Calculated properties

crystal & space group & case & theory & surface ionization potential (IP) [eV] \\
\hline
AuSr2Sb(110) & Fm-3m & 8.2 Å film & HSE06 & 3.27 \\
Cu2BaS2(100) & Pnma & terminated by Ba over S, from the bulk band edges & HSE06 & 3.31 \\